wurtzite AlN [P63mc], C on N's site next to Zn on Al's site
functional: r²SCAN
lowest energy found relative to the nearest pair (charge -2, 3.08 Å apart): -0.18 eV
lowest energy found relative to the nearest pair (charge -2, 3.64 Å apart): -0.27 eV
lowest energy found relative to the nearest pair (charge -2, 4.37 Å apart): -0.27 eV

tetragonal copper indium sulfide (101) on top of cubic indium phosphide (110)
functional: r²SCAN+rVV10
work of separation: 0.966 J/m²
shortest distance across: 2.52 Å
interface dipole: 0.468 eV

orthorhombic perovskite praseodymium indate, nitrogen incorporated on the oxygen sublattice (N_{O}), crystallographic site 8d, x/a = 0.2, y/b = 0.56, z/c = 0.69
functional: r²SCAN with HSE06 band edges
remark: further charges may be stable
emission width at 300 K (electron capture at charge 0): 0.59 eV

TlPb2NpBr8 [P2/m, #10]
functional: r²SCAN+rVV10 shifted to the HSE06 gap
refractive index at 589 nm (at 15° from c): 2.04
refractive index at 589 nm (along b): 2.08
refractive index at 589 nm (at 16° from a): 2.09

Bi3SbAs4 [Pm-3m, #221]
functional: r²SCAN+rVV10
calculated band gap with spin-orbit coupling: 0.00 eV

ordered Mg0.75Hg0.25O [Pmn21, #31]
functional: r²SCAN
shear modulus: 37.9 GPa
Young's modulus: 103 GPa
Poisson ratio: 0.35
density: 5.36 g/cm³
hydrostatic bulk modulus: 117 GPa
universal anisotropy index: 0.04

iridium(III) sulfide (Ir2S3) [Pbcn, #60], arsenic incorporated on the sulfur sublattice (As_{S}), crystallographic site 8d, x/a = 0.15, y/b = 0.11, z/c = 0.39
functional: r²SCAN with HSE06 band edges
transition level above valence band (0/-1): 0.04 eV
transition level below conduction band (0/-1): 1.74 eV

SrCa2P2 [P-3m1, #164], T = 600 K
functional: r²SCAN+rVV10
lattice thermal conductivity: 2.3 W/(m K)
isotopically pure lattice thermal conductivity: 2.3 W/(m K)
lattice thermal conductivity in 100 nm grains: 1.7 W/(m K)
lattice thermal diffusivity: 1.6 mm²/s
isochoric heat capacity: 1.44 MJ/(m³ K)
heat capacity weighted anharmonic linewidth percent of frequency: 3.9

Ba2ZnO3 [Immm, #71]
functional: HSE
density: 6.131 g/cm³
mean distance to the nearest neighbour: 2.241 Å
lattice constant a: 3.721 Å
lattice constant b: 4.267 Å
mean distance from the Ba site to its 7 nearest neighbours: 2.773 Å

TiRu7O16 [Immm], at 300 K
functional: r²SCAN
lattice thermal conductivity (a): 14 W/(m K)
lattice thermal conductivity (b): 14 W/(m K)
lattice thermal conductivity (c): 17 W/(m K)

Mg2Ga2TeS4 [P-3m1, #164]
functional: rev-vdW-DF2
net magnetic moment: 0.00 μB/atom

YSc2N3 [P-3m1, #164]
functional: r²SCAN
elastic constant (C11): 390 GPa
elastic constant (C12): 100 GPa
elastic constant (C13): 90.2 GPa
elastic constant (C33): 411 GPa
elastic constant (C44): 146 GPa
elastic constant (C14): -12.3 GPa

Pt8Sn [I4/mmm]
functional: r²SCAN
states at Fermi level with spin-orbit coupling: 0.91 per eV per atom

Co2FeAl [Fm-3m], -1% biaxial strain in the (001) plane
functional: EAM (force field)
volume: 12.1 Å³/atom

scandium metaphosphate (ScP3O9) [Cc, #9], free carriers (electrons)
functional: HSE06 + SOC
remark: The electrons are so heavy that they may hop rather than move in bands, which the calculation assumes
Seebeck coefficient at 900 K (doping 1e+18 per cm³): -813 μV/K
Seebeck coefficient at 900 K (doping 1e+19 per cm³): -614 μV/K
Seebeck coefficient at 900 K (doping 1e+20 per cm³): -416 μV/K
Seebeck coefficient at 900 K (doping 1e+21 per cm³): -218 μV/K

Cr2Te2IBr [Pmm2]
functional: r²SCAN+rVV10
site moments (I): -0.04 μB

rhombohedral cesium germanium chloride
functional: r²SCAN+rVV10
shear modulus: 9.1 GPa
Young's modulus: 22.8 GPa
Poisson ratio: 0.25
density: 3.37 g/cm³
hydrostatic bulk modulus: 15.1 GPa
universal anisotropy index: 1.8
experiment: CsGeCl3 (hexagonal): density = 3.15 g/cm³ (298 K)

monoclinic wolframite-type copper tungstate, W 4f7/2
functional: HSE
binding energy from the valence band top: 32.46 eV

AlV2O4 [I41/amd, #141]
functional: r²SCAN+U
largest spin moment within a sphere: 1.83 μB
mean spin splitting in the top 1 eV of filled states: 0.094 eV
mean spin splitting in the bottom 1 eV of empty states: 0.32 eV
largest spin polarisation of a current: 89 %
best other order less best altermagnet: 57 meV per magnetic atom

YMgIn [P-62m, #189], p-type transport
functional: r²SCAN + SOC
remark: The undoped crystal's own electrons and holes change the coefficient by 10 μV/K or more up to 10²⁰ per cm³ at 300 K, up to 10²¹ at 600 K and up to 10²¹ at 900 K, and the second set's often at heavier doping and lower temperature too. Those values, of which some even have their sign reversed, hang on the overlap, and on giving electrons and holes the same relaxation time. r2SCAN can close a real gap. HSE06 gives these bands no gap
Seebeck coefficient at 900 K (doping 1e+18 per cm³): -24 μV/K
Seebeck coefficient at 900 K (doping 1e+19 per cm³): -23 μV/K
Seebeck coefficient at 900 K (doping 1e+20 per cm³): -19 μV/K
Seebeck coefficient at 900 K (doping 1e+21 per cm³): 43 μV/K

Y4SnSbTe2 [P2/m, #10]
functional: r²SCAN+rVV10
volume: 29.6 Å³/atom

Rb3Cu2F6 [I4/mmm]
functional: r²SCAN+U
interband ε2 (3 eV): 0.25
interband ε2 (5 eV): 0.23

crystalline NbPd/hafnium oxide
functional: r²SCAN with HSE06 band edges
remark: a learned potential made the glass; doubtful
hole barrier: 3.763 eV

magnesium sulfide (MgS) [R3m, #160]
functional: r²SCAN
largest Pockels coefficient: 0.72 pm/V
largest n3r: 5.28 pm/V
largest n3r over the permittivity along the field: 0.83 pm/V

Y6SeO12 [R-3, #148], magnesium incorporated on the yttrium sublattice (Mg_{Y}), in equilibrium with the host's decomposition products
functional: r²SCAN with HSE06 band edges
remark: further charges may be stable
formation energy with Fermi level in mid gap: 1.00 eV

Sn5SeS4 [C2/m], electrons
functional: r²SCAN + SOC
remark: The undoped crystal's own electrons and holes change the coefficient by 10 μV/K or more up to 10¹⁹ per cm³ at 300 K, up to 10²⁰ at 600 K and up to 10²⁰ at 900 K, and the second set's often at heavier doping and lower temperature too. Those values hang on the gap, and on giving electrons and holes the same relaxation time. r2SCAN usually makes a gap too narrow. HSE06 gives these bands a gap of 0.13 eV
Seebeck coefficient at 300 K (doping 1e+18 per cm³): -171 μV/K
Seebeck coefficient at 300 K (doping 1e+19 per cm³): -262 μV/K
Seebeck coefficient at 300 K (doping 1e+20 per cm³): -97 μV/K
Seebeck coefficient at 300 K (doping 1e+21 per cm³): -23 μV/K

NaSrBiCl6 [P-31c, #163]
functional: r²SCAN+rVV10 shifted to the HSE06 gap
onset of direct absorption at 1 per μm: 5.14 eV
calculated onset above band gap: 0.00 eV
onset of direct absorption at 10 per μm: 5.20 eV
direct absorption at 589 nm: 0.00 per μm
efficiency of an ideal solar cell 0.5 μm thick by direct absorption: 0.0 %

TaNi2Al5 [I4/mmm, #139], tungsten incorporated on the tantalum sublattice (W_{Ta}), 1-in-5 replacement
functional: HSE
density of states within about 0.4 eV of the Fermi level: 0.241 states/eV per atom

zinc titanium nitride (ZnTiN2) [I-42d, #122], +2.25% [001]/[100] shear strain
functional: GGA-PBEsol
lowest optical phonon at the zone centre (negative if imaginary): 151.7 cm⁻¹
mean electronic relative permittivity: 8.209
long-wavelength refractive index (mean over directions): 2.865

half-Heusler ZrCoBi(110) on top of monoclinic dicopper tin trisulfide (010)
functional: r²SCAN+rVV10
work of separation: 2.00 J/m²
shortest distance across: 2.28 Å
interface dipole: -1.12 eV

MoFeCo6 [P4/mmm]
functional: r²SCAN
field gradient Vzz (Mo): -0.75 ×10²¹ V/m²
field gradient's asymmetry (Mo): 0.00
quadrupole coupling size (Mo): 0.396 MHz
highest NQR line (Mo): 0.119 MHz
field gradient Vzz (Fe): 0.59 ×10²¹ V/m²
field gradient's asymmetry (Fe): 0.00

BiCuF6 [Fm-3m, #225]
functional: r²SCAN
distance to the next valence band of its spin: 1.46 eV